{"compound": "MnMg4S5", "space_group": "C2/m", "method": "r²SCAN", "bandgap pressure coefficient αP [meV/GPa]": -36.7, "computed hydrostatic deformation potential of the gap (dE_g/dlnV) [eV]": 2.96, "computed derivative of the smallest direct gap with respect to ln V [eV]": 2.79, "d ln μ/d ln V of the magnetic moment μ": 0.06, "bulk modulus [GPa]": 80.7}
{"compound": "BiBaLi", "space_group": "P-6m2", "method": "PBEsol", "elastic stiffness c13 [GPa]": 11.19, "elastic stiffness c33 [GPa]": 58.30, "elastic stiffness c44 [GPa]": 15.35, "Poisson's ratio (Hill)": 0.220, "longitudinal wave velocity of the polycrystalline aggregate [km/s]": 3.031, "polycrystalline shear wave velocity [km/s]": 1.816}